Formula & Symmetry & Theory & Remark & Result \\
\hline
Cu3 Ga4 Ir1 Y2 & P-4m2, #115 & r2SCAN & - & free-carrier plasma frequency 4.44 eV; root-mean-square Fermi velocity 5.17 ×10⁵ m/s; ρ0λ product 13.6 ×10⁻¹⁶ Ω m²; minimum plasma energy ħω_p 2.75 eV; maximum Drude plasma frequency 5.08 eV; ρ0λ along the best axis 10.5 ×10⁻¹⁶ Ω m² \\
Cu1 Ni2 Zn5 & I4/mmm, #139 & r2SCAN & - & abs(CQ) for Cu 16.6 MHz; highest nuclear quadrupole resonance frequency of copper 8.28 MHz \\
Bi1 Dy1 O8 V2 & I-4m2, #119 & r2SCAN+SOC & doubtful: it includes the strain energy of another functional's geometry & enthalpy of mixing ΔH_mix from the I41/amd end members DyVO4 and BiVO4 3.988 meV/atom \\
Ag1 Sn1 Tm1 & P-62m, #189 & r2SCAN & - & atomic volume 22.8 Å³ per atom \\